Formula, Space group, System, Method, Remark, VBM depth below vacuum [eV]
rhombohedral La₂MgVO₆, R3̄, "(0001)-oriented surface, terminated by LaO₃ over V, from the bulk band edges", HSE, -, 4.70
monoclinic Ba₆TeSe₂S₃, C2/m, "(712̄)-oriented surface, terminated by Ba₄TeSeS₂ (out of Ba₆TeSe₂S₃) over Ba₆TeSe₂S₃, from the bulk band edges", r²SCAN+rVV10, -, 4.44
alpha-FeF₃, -, "(112̄0)-oriented surface, terminated by 2 F over F, from the bulk band edges", r²SCAN+U, -, 11.14
monoclinic Zr₃S₂Se₄, C2/m, "2D form, 3-layer-thick film", DFT-LDA, -, 5.94
orthorhombic ordered MoS₁.₅Te₀.₅, Pmc2₁, "2D form, number of layers: 1", DFT-LDA, doubtful, 6.00
α-cristobalite GeO₂, -, "(101)-oriented surface, 8.2 Å thick", HISS, -, 10.55
tetragonal NaAlH₄, I4₁/a, "(001)-oriented surface, terminated by 2 H over NaAl, from the bulk band edges", HSE, -, 7.20
monticellite (CaMgSiO₄), -, "(110)-oriented surface, terminated by SiO over 2 O and O, from the bulk band edges", HSE, -, 7.71
monoclinic Ca₇CuPt₂O₁₂, C2, "(100)-oriented surface, terminated by a half layer of O over a half layer of O and Ca₃Cu, from the bulk band edges", r²SCAN, -, 4.81
monoclinic Mn₂Sn₃O₈, C2/m, "(311̄)-oriented surface, terminated by O over SnO₂, from the bulk band edges", HSE, -, 6.55
tetragonal ordered Sr₀.₅Ca₀.₅O, I4₁/amd, "(101)-oriented surface, terminated by SrO over CaO, from the bulk band edges", r²SCAN, -, 3.59
orthorhombic K₂NaFeO₃, Cmme, "(111)-oriented surface, terminated by KNa over O, from the bulk band edges", HSE, -, 4.06
HfSSe, C2/c, "sheet, 2 layers", rMS-RPBEl, -, 5.89
elpasolite Rb₂NaYF₆, -, "(110)-oriented surface, terminated by a half layer of F over Rb₂NaYF₂, from the bulk band edges", r²SCAN, -, 8.77
trirutile-type NiTa₂O₆, -, "(100)-oriented surface, 7.1 Å thick", r²SCAN+rVV10, -, 7.45
RbO3, P21/c, "(010) surface, ending in O over O and Rb2O2, from the bulk band edges", r²SCAN, -, 5.30
trigonal K₃Na(SO₄)₂, P3̄m1, (112̄0)-oriented surface, r²SCAN+rVV10, -, 6.49
monoclinic CsVSe₂, C2/c, "(001)-oriented surface, 8.0 Å thick", GGA-PBEsol, -, 4.00
monoclinic KCrV₂O₇, P2/c, "(100)-oriented surface, terminated by a half layer of K over O, from the bulk band edges", r²SCAN+U, -, 4.42
α-Zn₃V₂O₈, -, "(110)-oriented surface, terminated by O over a half layer of O and ZnVO, from the bulk band edges", HSE, -, 8.83
monoclinic AgMg₂InSe₄, Cm, "(001)-oriented surface, terminated by Se over In, from the bulk band edges", HSE, -, 5.23
Pb2PdCl6, P21/c, "(001) surface, 8.1 Å film", r²SCAN, -, 6.82
hexagonal perovskite Ba₅Nb₄O₁₅, -, "(011̄1)-oriented surface, terminated by BaO over Ba, from the bulk band edges", r²SCAN, -, 4.34
stannite Cu₂CdGeTe₄, -, "(110)-oriented surface, terminated by Te over 2 Cu, from the bulk band edges", HSE, -, 5.61